Formula  Space group  System  Theory  Remark  Result
monoclinic SnHfSi₂O₇  C2, no. 5  Sn monovacancy, growth conditions most conducive to defect formation  r2SCAN with HSE06 band edges  further charges may be stable  E_f(q = 0, E_F = E_VBM) 1.34 eV; E_f(q = -1, E_F = E_VBM) 2.37 eV; E_f(q = -2, E_F = E_VBM) 3.81 eV
alpha-V₂Zn₂O₇  -  Cl-for-O substitution, 8f (0.22, 0.42, 0.11), growth conditions giving the lowest defect formation energy  r2SCAN with HSE06 band edges  -  E_f(q = +1, E_F = E_VBM) -1.50 eV; E_f(q = 0, E_F = E_VBM) 0.85 eV
tetragonal Mg₂B₂₄C  P4̄n2, no. 118  Si-for-C substitution, growth conditions most conducive to defect formation  r2SCAN with HSE06 band edges  -  E_f(q = +1, E_F = E_VBM) 1.64 eV; E_f(q = 0, E_F = E_VBM) 1.37 eV
Y3CuO6  P-1  Mg on Y's site, site 2i at 0.39 0.47 0.73, in equilibrium with the phases into which the crystal would decompose  r2SCAN with HSE06 band edges  further charges may be stable  E_f(q = +1, E_F = E_VBM) 0.29 eV; E_f(q = 0, E_F = E_VBM) 1.45 eV; E_f(q = -1, E_F = E_VBM) 2.52 eV
tetragonal Cd₃MgTe₄  I4̄2m, no. 121  Cd antisite on the Te site, growth conditions most conducive to defect formation  r2SCAN+rVV10 with HSE06 band edges  further charges may be stable  E_f(q = +2, E_F = E_VBM) 0.26 eV; E_f(q = +1, E_F = E_VBM) 1.34 eV; E_f(q = 0, E_F = E_VBM) 2.35 eV; E_f(q = -1, E_F = E_VBM) 4.26 eV; E_f(q = -2, E_F = E_VBM) 6.31 eV
monoclinic AlScLa₂O₆  P2₁/c, no. 14  Mg-for-Al substitution, growth conditions most conducive to defect formation  r2SCAN with HSE06 band edges  -  E_f(q = +1, E_F = E_VBM) 1.37 eV; E_f(q = 0, E_F = E_VBM) 1.78 eV; E_f(q = -1, E_F = E_VBM) 2.27 eV
tetragonal GaMg₂CuS₄  I4̄2m, no. 121  F-for-S substitution, growth conditions most conducive to defect formation  r2SCAN with HSE06 band edges  -  E_f(q = +1, E_F = E_VBM) 0.11 eV; E_f(q = 0, E_F = E_VBM) 1.94 eV; E_f(q = -1, E_F = E_VBM) 3.95 eV; E_f(q = -2, E_F = E_VBM) 7.48 eV; E_f(q = -3, E_F = E_VBM) 10.08 eV
Al2BiSb  I-42d  Si on Al's site, in the growth that favours it most  r2SCAN+rVV10 with HSE06 band edges  further charges may be stable  E_f(q = +1, E_F = E_VBM) 0.60 eV; E_f(q = 0, E_F = E_VBM) 1.78 eV; E_f(q = -1, E_F = E_VBM) 2.86 eV; E_f(q = -2, E_F = E_VBM) 4.55 eV